[r²SCAN] Sr16LaSc31O64 (Cm, #8): total magnetic moment per formula unit = 0.00 μB
[WC] Cs2NiBr5 (P4/mmm, #123): total magnetic moment per formula unit = 0.00 μB